formula & symmetry & functional & superconducting temperature at other mu star (0.10) [K] & superconducting temperature at other mu star (0.16) [K] \\
\hline
Y$_{4}$Pd$_{3}$Cu & No. 25 & r2SCAN meta-GGA & 0.00 & 0.00 \\
Sc$_{4}$RhPd$_{3}$ & No. 123 & r2SCAN meta-GGA & 0.21 & 0.00 \\
Ca3Cu4Zn4 & I-43m & r2SCAN meta-GGA & 0.00 & 0.00 \\
orthorhombic dinickel silicide & - & r2SCAN meta-GGA & 0.16 & 0.00 \\
Nb$_{6}$Zn$_{7}$ & No. 166 & r2SCAN meta-GGA & 0.00 & 0.00 \\
Ta$_{3}$B$_{4}$ & No. 71 & PBEsol + spin-orbit coupling & 0.57 & 0.00 \\
ScRu$_{3}$C & No. 221 & r2SCAN meta-GGA & 0.00 & 0.00 \\
YPtAs & No. 194 & PBEsol + spin-orbit coupling & 0.17 & 0.00 \\
ZrAuGa & P-6m2 & r2SCAN meta-GGA & 0.12 & 0.00 \\
TaRu$_{7}$ & No. 187 & r2SCAN meta-GGA & 9.1 & 5.0 \\
MnP-type ZrTe & Pnma & PBEsol + spin-orbit coupling & 0.00 & 0.00 \\